{"formula": "Ag₃Au₄Pd₄", "sg": "#71", "xc": "r²SCAN", "optical absorption per unit volume of a small spherical particle in water between 400 and 700 nm [μm²/μm³]": 20, "optical absorption per unit volume of a small spherical particle in water between 700 and 1350 nm [μm²/μm³]": 5.8}
{"formula": "Ni₂Si₃Sr₃", "sg": "#63", "xc": "r²SCAN", "optical absorption per unit volume of a small spherical particle in water between 400 and 700 nm [μm²/μm³]": 24, "optical absorption per unit volume of a small spherical particle in water between 700 and 1350 nm [μm²/μm³]": 9.0}
{"formula": "NaLaGa4", "sg": "P-6m2", "xc": "r²SCAN", "optical absorption per unit volume of a small spherical particle in water between 400 and 700 nm [μm²/μm³]": 11, "optical absorption per unit volume of a small spherical particle in water between 700 and 1350 nm [μm²/μm³]": 2.1}
{"formula": "rock-salt AsIn", "xc": "r²SCAN", "optical absorption per unit volume of a small spherical particle in water between 400 and 700 nm [μm²/μm³]": 6.3, "optical absorption per unit volume of a small spherical particle in water between 700 and 1350 nm [μm²/μm³]": 9.1}
{"formula": "Bi₄LaPd₄", "sg": "#87", "xc": "r2SCAN+rVV10", "optical absorption per unit volume of a small spherical particle in water between 400 and 700 nm [μm²/μm³]": 16, "optical absorption per unit volume of a small spherical particle in water between 700 and 1350 nm [μm²/μm³]": 5.3}
{"formula": "Ca2Rh4PtSb3", "sg": "P-4m2", "xc": "r²SCAN", "optical absorption per unit volume of a small spherical particle in water between 400 and 700 nm [μm²/μm³]": 22, "optical absorption per unit volume of a small spherical particle in water between 700 and 1350 nm [μm²/μm³]": 6.1}
{"formula": "Ga₂Mg₂Pd₃", "sg": "#12", "xc": "r²SCAN", "optical absorption per unit volume of a small spherical particle in water between 400 and 700 nm [μm²/μm³]": 25, "optical absorption per unit volume of a small spherical particle in water between 700 and 1350 nm [μm²/μm³]": 3.9}
{"formula": "AgTc₂Ti₃", "sg": "#123", "xc": "r²SCAN", "optical absorption per unit volume of a small spherical particle in water between 400 and 700 nm [μm²/μm³]": 8.3, "optical absorption per unit volume of a small spherical particle in water between 700 and 1350 nm [μm²/μm³]": 4.0}
{"formula": "CuNbSe₂", "sg": "#11", "xc": "r²SCAN", "optical absorption per unit volume of a small spherical particle in water between 400 and 700 nm [μm²/μm³]": 8.2, "optical absorption per unit volume of a small spherical particle in water between 700 and 1350 nm [μm²/μm³]": 4.4}
{"formula": "PTaV₂", "sg": "#63", "xc": "r²SCAN", "optical absorption per unit volume of a small spherical particle in water between 400 and 700 nm [μm²/μm³]": 12, "optical absorption per unit volume of a small spherical particle in water between 700 and 1350 nm [μm²/μm³]": 4.5}
{"formula": "Ga₄Rh₃Sr₂Zn", "sg": "#115", "xc": "r²SCAN", "optical absorption per unit volume of a small spherical particle in water between 400 and 700 nm [μm²/μm³]": 23, "optical absorption per unit volume of a small spherical particle in water between 700 and 1350 nm [μm²/μm³]": 5.0}
{"formula": "Au2ZnIn2", "sg": "Pmmn", "xc": "r²SCAN", "optical absorption per unit volume of a small spherical particle in water between 400 and 700 nm [μm²/μm³]": 12, "optical absorption per unit volume of a small spherical particle in water between 700 and 1350 nm [μm²/μm³]": 3.2}
{"formula": "SeTe", "sg": "#87", "xc": "r2SCAN+rVV10", "optical absorption per unit volume of a small spherical particle in water between 400 and 700 nm [μm²/μm³]": 8.2, "optical absorption per unit volume of a small spherical particle in water between 700 and 1350 nm [μm²/μm³]": 5.5}
{"formula": "BCa₂GePd₆", "sg": "#166", "xc": "r²SCAN", "optical absorption per unit volume of a small spherical particle in water between 400 and 700 nm [μm²/μm³]": 22, "optical absorption per unit volume of a small spherical particle in water between 700 and 1350 nm [μm²/μm³]": 7.9}
{"formula": "ScTiCo", "sg": "P4/nmm", "xc": "r²SCAN", "optical absorption per unit volume of a small spherical particle in water between 400 and 700 nm [μm²/μm³]": 11, "optical absorption per unit volume of a small spherical particle in water between 700 and 1350 nm [μm²/μm³]": 4.9}
{"formula": "BiPdSr", "sg": "#194", "xc": "r2SCAN+rVV10", "optical absorption per unit volume of a small spherical particle in water between 400 and 700 nm [μm²/μm³]": 26, "optical absorption per unit volume of a small spherical particle in water between 700 and 1350 nm [μm²/μm³]": 9.3}
{"formula": "As₃GeRh₆Sr", "sg": "#187", "xc": "r²SCAN", "optical absorption per unit volume of a small spherical particle in water between 400 and 700 nm [μm²/μm³]": 13, "optical absorption per unit volume of a small spherical particle in water between 700 and 1350 nm [μm²/μm³]": 4.6}
{"formula": "C₄IrY₃", "sg": "#12", "xc": "r²SCAN", "optical absorption per unit volume of a small spherical particle in water between 400 and 700 nm [μm²/μm³]": 19, "optical absorption per unit volume of a small spherical particle in water between 700 and 1350 nm [μm²/μm³]": 6.2}
{"formula": "IrPtRhV", "sg": "#47", "xc": "r²SCAN", "optical absorption per unit volume of a small spherical particle in water between 400 and 700 nm [μm²/μm³]": 6.3, "optical absorption per unit volume of a small spherical particle in water between 700 and 1350 nm [μm²/μm³]": 2.7}
{"formula": "NiAs-type CoSe", "sg": "#194", "xc": "r²SCAN", "optical absorption per unit volume of a small spherical particle in water between 400 and 700 nm [μm²/μm³]": 31, "optical absorption per unit volume of a small spherical particle in water between 700 and 1350 nm [μm²/μm³]": 8.2}
{"formula": "Ga₂PdSr", "sg": "#166", "xc": "r²SCAN", "optical absorption per unit volume of a small spherical particle in water between 400 and 700 nm [μm²/μm³]": 29, "optical absorption per unit volume of a small spherical particle in water between 700 and 1350 nm [μm²/μm³]": 7.2}
{"formula": "MoRhV₆", "sg": "#65", "xc": "r²SCAN", "optical absorption per unit volume of a small spherical particle in water between 400 and 700 nm [μm²/μm³]": 9.9, "optical absorption per unit volume of a small spherical particle in water between 700 and 1350 nm [μm²/μm³]": 3.2}
{"formula": "Ca₃Ga₈Zn₃", "sg": "#71", "xc": "r²SCAN", "optical absorption per unit volume of a small spherical particle in water between 400 and 700 nm [μm²/μm³]": 10, "optical absorption per unit volume of a small spherical particle in water between 700 and 1350 nm [μm²/μm³]": 4.2}
{"formula": "NbNi₆Sb", "sg": "#25", "xc": "r²SCAN", "optical absorption per unit volume of a small spherical particle in water between 400 and 700 nm [μm²/μm³]": 11, "optical absorption per unit volume of a small spherical particle in water between 700 and 1350 nm [μm²/μm³]": 4.0}